DFT results

PtGeSe (Pca2_1, No. 29)
functional: at 0 K, r2SCAN+rVV10
max. clamped EO coefficient rij: 0.94 pm/V
maximum n³r (clamped): 76.5 pm/V
clamped n³r/ε in the optimal direction (ε parallel to the applied field): 3.05 pm/V